- CoLa$_4$Cl$_5$ [C2/m]: PBEsol volume of the unit cell 584.3 Å³, number of atoms in the cell 20